According to r²SCAN, Ti6CO3N2 (C2/m) has an elastic constant (C44) of 169 GPa, an elastic constant (C55) of 125 GPa, an elastic constant (C66) of 130 GPa, an elastic constant (C15) of 19.4 GPa, an elastic constant (C25) of -14.9 GPa and an elastic constant (C35) of -5.7 GPa.
At the r²SCAN level, BeHfSi (P6₃/mmc) shows an elastic constant (C11) of 328 GPa, an elastic constant (C12) of 76.0 GPa, an elastic constant (C13) of 79.2 GPa, an elastic constant (C33) of 261 GPa and an elastic constant (C44) of 143 GPa.
At the r²SCAN level, AlMg₅ (P-62m) shows an elastic constant (C11) of 69.6 GPa, an elastic constant (C12) of 34.1 GPa, an elastic constant (C13) of 29.1 GPa, an elastic constant (C33) of 76.9 GPa and an elastic constant (C44) of 16.4 GPa.
At the r²SCAN level, Ag2PO4 (P-1) shows an elastic constant (C11) of 185 GPa, an elastic constant (C12) of 57.1 GPa, an elastic constant (C13) of 51.9 GPa, an elastic constant (C22) of 95.8 GPa, an elastic constant (C23) of 43.0 GPa and an elastic constant (C33) of 88.5 GPa.